Calculations on hexagonal Mg₂PtSi (0001) (No. 194) (top layer Mg, then PtSi) with DFT (r2SCAN) yield an isotropic part of the surface stress tensor (positive for tension) of 1.3 N/m.
With AM05, we obtain for monoclinic Zr₂FeSi₂ (No. 12) (remark: doubtful: it includes the strain energy of another functional's geometry) a formation energy per atom of -0.95 eV per atom.
With DFT (r2SCAN), we obtain for thoreaulite (SnTa₂O₆) (600 K) a κ_ph ∥ a of 1.7 W m-1 K-1, a LTC along the b-axis of 1.8 W m-1 K-1 and a lattice thermal conductivity along the c axis of 2.5 W m-1 K-1.
Measurements on ZnSnAs2 (I-42d) find a hole mass of 0.35 m_e. Calculations on chalcopyrite ZnSnAs2 (I-42d) with HSE06 with spin-orbit coupling where it matters, averaged at 300 K, over all directions yield an average hole effective mass (HSE06) of 0.37 m0.
With r2SCAN+U, we obtain for a neutral chromium vacancy defect in orthorhombic Cr₂SiO₄ (No. 70) (chromium-rich environment) a formation energy E_f of 2.27 eV.
With phonons at Γ and the response to a field (r2SCAN), we obtain for orthorhombic B₂O₃ (No. 60) (temperature: 300, bands: hse06, carriers: electrons, doping: 19) a static dielectric constant ε_s (AMSET input) of 6.4 and an effective polar optical phonon energy ħω_po of 136 meV.
Calculations on monoclinic AgAuSe (No. 9) with r2SCAN+rVV10 yield an energy separation ΔE to the next valence band of 0.41 eV.
Calculations on AcAgCl4 (C2/m) with r2SCAN+rVV10 yield an energy separation ΔE to the next valence band of 0.92 eV.
Calculations on Mg3Rh2Cu (Cmmm) with PET-OMat-S (machine-learned potential) (remark: without LO-TO splitting) yield an ω_max(Γ) of 331 cm^-1.
With DFT (r2SCAN), we obtain for the (0001) surface of SrHgSn (P63mc) (ending in Hg over Sn) a workfunction of 4.39 eV.
Calculations on rhombohedral Rb₆PaO₆ (No. 148) with DFT (r2SCAN) yield a formation energy per atom of -2.02 eV per atom.
Calculations on monoclinic Tl₃MnCr₂S₆ (No. 12) with DFT (r2SCAN) yield a formation energy per atom of -0.79 eV per atom.
With DFT (r2SCAN), we obtain for monoclinic LiBaBS₃ (No. 14) a DOS effective mass m_d* of the conduction band of 0.81 m0, an effective DOS N_c (T = 300 K) of 1.8e+19 cm⁻³, a spacing of the two lowest CBs of 0.29 eV, a hole effective mass m_h* of 1.2 m0, a hole density-of-states effective mass of 1.7 m0 and a hole effective density of states (Nv) at 300 K of 5.4e+19 cm⁻³.
With DFT (r2SCAN), we obtain for rhombohedral Sc₂Zn₁₅Al₂ (No. 166) an Al quadrupolar coupling magnitude of 7.11 MHz and a highest ν_NQR(Al) of 2.13 MHz.
With DFT (r2SCAN), we obtain for Hf3Ti5N10 (C2/m) a formation energy per atom of -1.81 eV per atom.
Calculations on orthorhombic MgAg₆Al₅ (No. 65) with DFT (r2SCAN) yield an imaginary dielectric function ε_2 (interband only) at 3 eV of 11 and an imaginary dielectric function ε_2 (interband only) at 5 eV of 2.7.
Calculations on orthorhombic MgTl₂Po₂ (No. 72) with r2SCAN+rVV10 yield a formation energy per atom of -0.41 eV per atom.
With DFT (r2SCAN), we obtain for rhombohedral ScTi₄Mn₂ (No. 166) a maximum atomic magnetic moment μ_max of 3.46 μ_B, a volume magnetization μ_0M of 0.00 T, a magnitude of the spin polarization at the Fermi level of 0.00 % and an energy of the lowest non-ferromagnetic order relative to the ferromagnetic state of -30 meV per magnetic atom.
Calculations on Ga2Al2P3Sb (C2) (at 1.5 GPa) with PET-OMat-S (machine-learned potential) (remark: without LO-TO splitting) yield an ω_max(Γ) of 432 cm^-1.
Calculations on rhombohedral Ti₃Mo₃Sb₂ (No. 155) with DFT (r2SCAN) yield a principal EFG component V_zz at the Ti site of -2.60 ×10²¹ V/m², an asymmetry parameter η of the Ti EFG tensor of 0.15, a Ti quadrupolar coupling magnitude of 15.5 MHz, a highest ν_NQR(Ti) of 3.32 MHz, a principal EFG component V_zz at the Mo site of 4.73 ×10²¹ V/m² and an asymmetry parameter η of the Mo EFG tensor of 0.38.
With r2SCAN and r2SCAN+rVV10, we obtain for monoclinic NbOI₂ (No. 5) a static relative permittivity of 13.7.
With DFT (r2SCAN), we obtain for CaMg3Ag2 (P63/mmc) a g(E_F) of 0.39 per eV per atom.
Calculations on orthorhombic ScRhIn (No. 63) with DFT (r2SCAN) yield a bare intraband plasma frequency ħω_p of 3.92 eV, a lowest of the three principal unscreened plasma energies of 3.63 eV, an energy of the lowest plasmon mode of 12.23 eV, a quasi-static Q_LSPR (−ε_1/ε_2) at 633 nm of 0.10, a solar-weighted absorptance of an optically thick sample of 44 % and a T_vis of a 10 nm film of 28 %.
With DFT (r2SCAN), we obtain for cubic YScAl₄ (No. 216) a K_0 of 90 GPa.
With MACE-MPA-0 (machine-learned potential), we obtain for orthorhombic LaYNiCu (010) (No. 38) (thickness t = 5.6 Å) a surface formation energy of 0.99 J m-2.
With rMS-RPBEl, we obtain for RuPt2Zn (P4/mmm) an atomic volume of 14.3 Å^3/atom.
With DFT (r2SCAN), we obtain for orthorhombic Y₃Pd₃Al₈ (No. 71) a volume-normalised absorption cross-section of a small spherical particle in water over 400–700 nm of 14 μm²/μm³ and a volume-normalised absorption cross-section of a small spherical particle in water over 700–1350 nm of 3.9 μm²/μm³.
With HISS, we obtain for orthorhombic NbW₃Mo₂ (110) (No. 74) (thickness t = 4.0 Å) a workfunction of 4.18 eV.
Calculations on O vacancy in CaSeO4 (I41/a) (in equilibrium with the phases into which the crystal would decompose) with r2SCAN with HSE06 band edges (remark: further charges may be stable) yield a ΔH_f (E_F = E_VBM + E_g/2) of 0.60 eV.
With r2SCAN on a learned potential's paths, we obtain for migration of the oxygen vacancy in ordered Hf₀.₅Zr₀.₅O₂ (No. 65) (ion charge: -2, path: the easiest) an E_m of 1.14 eV.
Calculations on YPd5In2 (I4/mmm) with DFT (r2SCAN) yield a principal EFG component V_zz at the Y site of -0.69 ×10²¹ V/m², an asymmetry parameter η of the Y EFG tensor of 0.00, a principal EFG component V_zz at the In site of -6.21 ×10²¹ V/m², an asymmetry parameter η of the In EFG tensor of 0.00, an In quadrupolar coupling magnitude of 116 MHz and a highest ν_NQR(In) of 19.3 MHz.
Calculations on hexagonal Ta₄Al₃ (No. 191) with DFT (r2SCAN) (remark: metallic, and in good metals electrons carry most of the heat) yield a Wiedemann–Franz estimate of κ_e at T = 300 K of 14 W m-1 K-1, a Pugh's ratio B/G of 1.87, a speed of sound (longitudinal) of 5.21 km s⁻¹, a S-wave velocity V_S of 2.91 km s⁻¹, an average acoustic velocity of 3.24 km s⁻¹, a Θ_D of 379 K and an amorphous limit of the lattice thermal conductivity of 0.95 W m-1 K-1.